Calculated properties

| crystal | symmetry | theory | cell volume V [Å³] | number of atoms in the cell |
|---|---|---|---|---|
| Pb₅S₃Se₂ | Immm | PBEsol | 535.7 | 20 |